{"compound": "Ru2TaGe(100) surface", "space_group": "I4/mmm", "system": "4.1 Å slab", "method": "PBEsol", "calculated energy band gap [eV]": 0.00}
{"compound": "ZnCs3H5", "space_group": "I4/mcm", "method": "r2SCAN shifted to the HSE06 gap", "long-wavelength refractive index": 1.75, "high-frequency dielectric constant ε∞": 3.06, "n(589 nm)": 1.80, "birefringence in the long-wavelength limit": 0.016, "optical birefringence at 589 nm": 0.019, "Abbe value": 22}
{"compound": "Be2RbP3O10", "space_group": "C2/c", "method": "r2SCAN", "electron effective mass me* at 5° from a [m_e]": 0.53, "electron mass parallel to the b-axis [m_e]": 0.55, "electron effective mass at 5° from c* [m_e]": 0.57}
{"compound": "ZnBiO3", "space_group": "R3", "method": "r2SCAN", "high-frequency dielectric constant ε∞": 6.46, "vibrational part of the static dielectric constant": 21.0, "index of refraction (n)": 2.54, "birefringence δ": 0.160, "reflectance in the transparent region below the gap": 0.190, "electronic polarisability [Å³ per formula unit]": 9.77}